DFT results

## fcc Ag(110) on top of cubic ZrO2(110)
r2SCAN+rVV10 results
remark: this method failed a lab check: work of separation
W_sep: 0.91 J/m2

## monoclinic SrMg9In3 (C2/m)
r²SCAN results
unscreened plasma frequency: 4.82 eV
√⟨v_F²⟩: 7.86 ×10⁵ m/s
resistivity–mean free path product (ρλ): 18.0 ×10⁻¹⁶ Ω m²
ħω_p,min: 4.11 eV
ωp,max: 5.96 eV
resistivity × MFP along the best axis: 13.3 ×10⁻¹⁶ Ω m²

## AuO (C2/c)
HSE06 with spin–orbit coupling results
undoped Seebeck coefficient along the third-best conducting direction at 300 K: -77 uV/K
undoped Seebeck coefficient along the third-best conducting direction at 600 K: -72 uV/K
undoped Seebeck coefficient along the third-best conducting direction at 900 K: -90 uV/K

## Sn5Ge3Te4 (Cm)
r2SCAN+rVV10 results
V/N: 32.7 Å3/atom

## trigonal Ba3Te2Se (P-3m1)
r2SCAN+rVV10 results
valence-band separation Ev1 − Ev2: 0.00 eV

## trigonal PbRe2O8 (P31m)
r²SCAN results
electron effective mass m*: 8.00 m0

## triclinic Mg4TiN4 (P-1)
r²SCAN results
electron effective mass at 21° from the b axis: 0.36 m0
electron mass in a direction 12° away from the perpendicular to the b–c plane: 0.44 m0
electron effective mass me* at 24° from the (001) normal: 0.94 m0

## orthorhombic SrGa2B2O7 (Cmcm), 300 K
r²SCAN results
lattice heat conductivity: 2.6 W/(m K)
lattice contribution to thermal conductivity in the isotopically pure limit: 2.6 W/(m K)
lattice thermal conductivity κL for 100 nm grains: 2.1 W/(m K)
lattice thermal diffusivity: 1.1 mm²/s
ρc_v: 2.33 MJ/(m³ K)